{"formula": "lithium pyrosilicate (Li6Si2O7)", "sg": "No. 113", "xc": "r2SCAN meta-GGA", "B/G ratio": 1.45, "v_l [km/s]": 8.33, "v_t [km/s]": 4.99, "average sound speed v_avg [km/s]": 5.52, "θ_Debye [K]": 775, "minimum lattice thermal conductivity [W/(m·K)]": 2.3}
{"formula": "SrNb7O9", "sg": "No. 123", "xc": "r2SCAN meta-GGA", "remark": "metallic, and in good metals electrons carry most of the heat", "B/G ratio": 1.72, "v_l [km/s]": 7.52, "v_t [km/s]": 4.31, "average sound speed v_avg [km/s]": 4.78, "θ_Debye [K]": 610, "minimum lattice thermal conductivity [W/(m·K)]": 1.6}
{"formula": "SbAsTeSe2", "sg": "No. 160", "xc": "r2SCAN+rVV10", "B/G ratio": 1.55, "v_l [km/s]": 3.36, "v_t [km/s]": 1.98, "average sound speed v_avg [km/s]": 2.20, "θ_Debye [K]": 218, "minimum lattice thermal conductivity [W/(m·K)]": 0.46}
{"formula": "Sc3PtAu2", "sg": "No. 123", "xc": "r2SCAN meta-GGA", "remark": "metallic, and in good metals electrons carry most of the heat", "B/G ratio": 3.08, "v_l [km/s]": 4.13, "v_t [km/s]": 1.97, "average sound speed v_avg [km/s]": 2.21, "θ_Debye [K]": 248, "minimum lattice thermal conductivity [W/(m·K)]": 0.63}
{"formula": "Ba2Pt", "sg": "No. 164", "xc": "r2SCAN+rVV10", "remark": "metallic, and in good metals electrons carry most of the heat", "B/G ratio": 2.57, "v_l [km/s]": 2.04, "v_t [km/s]": 1.03, "average sound speed v_avg [km/s]": 1.16, "θ_Debye [K]": 97, "minimum lattice thermal conductivity [W/(m·K)]": 0.18}
{"formula": "La4SnBiO", "sg": "No. 63", "xc": "r2SCAN+rVV10", "remark": "metallic, and in good metals electrons carry most of the heat", "B/G ratio": 1.89, "v_l [km/s]": 3.74, "v_t [km/s]": 2.08, "average sound speed v_avg [km/s]": 2.32, "θ_Debye [K]": 223, "minimum lattice thermal conductivity [W/(m·K)]": 0.46}
{"formula": "Ba4Os6O18Cl", "sg": "No. 197", "xc": "r2SCAN meta-GGA", "remark": "metallic, and in good metals electrons carry most of the heat", "B/G ratio": 2.19, "v_l [km/s]": 5.06, "v_t [km/s]": 2.70, "average sound speed v_avg [km/s]": 3.01, "θ_Debye [K]": 369, "minimum lattice thermal conductivity [W/(m·K)]": 0.99}
{"formula": "Ba4SiAs4", "sg": "No. 218", "xc": "r2SCAN+rVV10", "B/G ratio": 1.88, "v_l [km/s]": 3.81, "v_t [km/s]": 2.12, "average sound speed v_avg [km/s]": 2.36, "θ_Debye [K]": 220, "minimum lattice thermal conductivity [W/(m·K)]": 0.44}
{"formula": "TaVMo2", "sg": "No. 123", "xc": "r2SCAN meta-GGA", "remark": "metallic, and in good metals electrons carry most of the heat", "B/G ratio": 3.52, "v_l [km/s]": 5.36, "v_t [km/s]": 2.43, "average sound speed v_avg [km/s]": 2.74, "θ_Debye [K]": 328, "minimum lattice thermal conductivity [W/(m·K)]": 0.92}
{"formula": "Ba8Pt3Ag2", "sg": "No. 12", "xc": "r2SCAN meta-GGA", "remark": "metallic, and in good metals electrons carry most of the heat", "B/G ratio": 2.38, "v_l [km/s]": 2.34, "v_t [km/s]": 1.22, "average sound speed v_avg [km/s]": 1.36, "θ_Debye [K]": 115, "minimum lattice thermal conductivity [W/(m·K)]": 0.21}
{"formula": "Mg8RuAu2", "sg": "No. 71", "xc": "r2SCAN meta-GGA", "remark": "metallic, and in good metals electrons carry most of the heat", "B/G ratio": 2.07, "v_l [km/s]": 4.50, "v_t [km/s]": 2.44, "average sound speed v_avg [km/s]": 2.72, "θ_Debye [K]": 305, "minimum lattice thermal conductivity [W/(m·K)]": 0.74}
{"formula": "SrCuZn(PO4)2", "sg": "No. 2", "xc": "r2SCAN meta-GGA", "B/G ratio": 2.03, "v_l [km/s]": 5.91, "v_t [km/s]": 3.22, "average sound speed v_avg [km/s]": 3.60, "θ_Debye [K]": 472, "minimum lattice thermal conductivity [W/(m·K)]": 1.3}
{"formula": "HfZrBiSb", "sg": "No. 187", "xc": "r2SCAN+rVV10", "remark": "metallic, and in good metals electrons carry most of the heat", "B/G ratio": 2.14, "v_l [km/s]": 4.02, "v_t [km/s]": 2.16, "average sound speed v_avg [km/s]": 2.41, "θ_Debye [K]": 245, "minimum lattice thermal conductivity [W/(m·K)]": 0.54}
{"formula": "MoCrNiRu", "sg": "No. 47", "xc": "r2SCAN meta-GGA", "remark": "metallic, and in good metals electrons carry most of the heat", "B/G ratio": 1.96, "v_l [km/s]": 6.33, "v_t [km/s]": 3.49, "average sound speed v_avg [km/s]": 3.89, "θ_Debye [K]": 493, "minimum lattice thermal conductivity [W/(m·K)]": 1.3}
{"formula": "LaCu2AsN", "sg": "No. 63", "xc": "r2SCAN meta-GGA", "remark": "metallic, and in good metals electrons carry most of the heat", "B/G ratio": 1.99, "v_l [km/s]": 5.17, "v_t [km/s]": 2.84, "average sound speed v_avg [km/s]": 3.16, "θ_Debye [K]": 377, "minimum lattice thermal conductivity [W/(m·K)]": 0.97}
{"formula": "La9AlGe3S21", "sg": "No. 146", "xc": "r2SCAN meta-GGA", "B/G ratio": 2.05, "v_l [km/s]": 4.86, "v_t [km/s]": 2.64, "average sound speed v_avg [km/s]": 2.94, "θ_Debye [K]": 304, "minimum lattice thermal conductivity [W/(m·K)]": 0.68}
{"formula": "MgNi2Zn2", "sg": "P4/mbm", "xc": "r2SCAN meta-GGA", "remark": "metallic, and in good metals electrons carry most of the heat", "B/G ratio": 2.36, "v_l [km/s]": 5.35, "v_t [km/s]": 2.78, "average sound speed v_avg [km/s]": 3.11, "θ_Debye [K]": 393, "minimum lattice thermal conductivity [W/(m·K)]": 1.1}
{"formula": "Ba(SCN)Cl·H2O", "sg": "Pnma", "xc": "r2SCAN+rVV10", "B/G ratio": 2.14, "v_l [km/s]": 3.98, "v_t [km/s]": 2.14, "average sound speed v_avg [km/s]": 2.39, "θ_Debye [K]": 275, "minimum lattice thermal conductivity [W/(m·K)]": 0.69}
{"formula": "Ba2Ti11O24", "sg": "No. 1", "xc": "r2SCAN meta-GGA", "B/G ratio": 2.46, "v_l [km/s]": 6.70, "v_t [km/s]": 3.44, "average sound speed v_avg [km/s]": 3.85, "θ_Debye [K]": 499, "minimum lattice thermal conductivity [W/(m·K)]": 1.4}
{"formula": "CrRh4Pt", "sg": "No. 47", "xc": "r2SCAN meta-GGA", "remark": "metallic, and in good metals electrons carry most of the heat", "B/G ratio": 1.82, "v_l [km/s]": 5.72, "v_t [km/s]": 3.22, "average sound speed v_avg [km/s]": 3.58, "θ_Debye [K]": 444, "minimum lattice thermal conductivity [W/(m·K)]": 1.2}
{"formula": "Mg3BiSb", "sg": "No. 156", "xc": "r2SCAN+rVV10", "B/G ratio": 2.33, "v_l [km/s]": 3.75, "v_t [km/s]": 1.96, "average sound speed v_avg [km/s]": 2.19, "θ_Debye [K]": 218, "minimum lattice thermal conductivity [W/(m·K)]": 0.48}
{"formula": "Rh2AgZn3", "sg": "No. 65", "xc": "r2SCAN meta-GGA", "remark": "metallic, and in good metals electrons carry most of the heat", "B/G ratio": 2.29, "v_l [km/s]": 5.04, "v_t [km/s]": 2.65, "average sound speed v_avg [km/s]": 2.96, "θ_Debye [K]": 367, "minimum lattice thermal conductivity [W/(m·K)]": 1.0}
{"formula": "Zr6CON2", "sg": "No. 146", "xc": "r2SCAN meta-GGA", "remark": "metallic, and in good metals electrons carry most of the heat", "B/G ratio": 1.71, "v_l [km/s]": 7.11, "v_t [km/s]": 4.07, "average sound speed v_avg [km/s]": 4.52, "θ_Debye [K]": 550, "minimum lattice thermal conductivity [W/(m·K)]": 1.4}
{"formula": "LiZnAsO4", "sg": "R3", "xc": "r2SCAN meta-GGA", "B/G ratio": 2.89, "v_l [km/s]": 5.40, "v_t [km/s]": 2.63, "average sound speed v_avg [km/s]": 2.95, "θ_Debye [K]": 377, "minimum lattice thermal conductivity [W/(m·K)]": 1.1}